Computed values

r²SCAN gives NbFeSb (F-43m) a conventional cell volume (12 atoms) of 207.9 Å³. PBEsol gives Ca8CuNi3 (Pm) a volume of the conventional unit cell of 336.1 Å³ and a number of atoms in the cell of 12.